[r2SCAN+rVV10] ordered Ba0.5Sr1.5Ir in C2/m: layer thickness between outermost nuclei = 5.26 Å, layer spacing in the crystal = 8.25 Å, shortest contact between layers = 4.11 Å
[r2SCAN+rVV10] InGaSe3 in Cmc2_1: layer thickness between outermost nuclei = 7.53 Å, layer spacing in the crystal = 10.11 Å, shortest contact between layers = 3.85 Å